Computed values

Crystal  Space group  Functional  Remark  Magnetic moment [μB/atom]  experiment
Rh2Th  P6_3/mmc  r2SCAN  -  0.00  -
LaB9  P-3m1  r2SCAN  -  0.00  -
HgSnSr  P6_3mc  r2SCANh  -  0.00  -
CsNb3S6  P-31m  r2SCAN  the magnetic order is undecided  0.09  -
NaHoTi2O6  P21/m  r2SCAN  4f moments left out  0.00  -
AlCo2Fe  F-43m  r2SCAN  -  1.25  AlCo2Fe (Heusler, Fm-3m): saturation moment per atom 1.3 μB (polycrystal, 4.2 K, SQUID magnetometry)
BiNaSe2  I4_1/amd  r2SCAN+rVV10  -  0.00  -
BeO3Si  Pbcm  r2SCAN  -  0.00  -
CdSe2Tl2  I-42d  r2SCAN+rVV10  -  0.00  -
CsLiAg2Po2  C2/m  r2SCAN+rVV10  -  0.00  -
rock salt calcium monoselenide  -  r2SCAN+rVV10  -  0.00  -
Cu3In  Fm-3m  r2SCAN  -  0.00  -